monoclinic Sc3BiTe3 [P21/m] was studied in r2SCAN+rVV10, where its unit cell volume (Z = 2) equals 410.1 Å³.
Within r2SCAN+rVV10, CoSbTe3 [Pnma] is found to have a cell volume V of 524.8 Å³ and a number of formula units Z of 4.
Within r2SCAN+rVV10, rhombohedral ZnCuSr3P3 [R3] is found to have a volume of the unit cell (hexagonal axes) of 568.1 Å³ and a number of atoms in the cell of 24.
Within HSEsol, chalcopyrite copper gallium telluride is found to have a unit cell volume of 426.6 Å³ and a number of formula units Z of 4.
orthorhombic ordered Cd0.25Zn0.75 [Pmm2] was studied in MACE-MPA-0 (machine-learned potential), where its conventional cell volume (4 atoms) equals 68.10 Å³.
tetragonal BCl [P42/nmc] was studied in r2SCAN+D3(BJ), where its conventional cell volume (Z = 8) equals 344.4 Å³ and its volume per atom equals 21.53 Å³.
Within r2SCAN+rVV10, Rb2Tl2Al3F13 [P2/m] is found to have a unit-cell volume (20 atoms) of 314.0 Å³.
Within MACE-MPA-0 (machine-learned potential), Hf2Sn [Fmmm] is found to have a volume of the conventional unit cell (12 atoms) of 259.8 Å³.
B-type yttrium oxide was studied in r2SCANh, where its conventional cell volume (30 atoms) equals 410.4 Å³ and its volume per atom equals 13.68 Å³.
cubic Be3Cd4Si3O12S [P-43n] was studied in r²SCAN, where its unit-cell volume (46 atoms) equals 606.7 Å³.
Within LDA, In3PtAu2 [P4/mmm] is found to have a cell volume V of 111.5 Å³ and a number of formula units Z of 1.
Within GGA-PBEsol, cubic Sc3BTl [Pm-3m] is found to have a cell volume (Z = 1) of 99.16 Å³.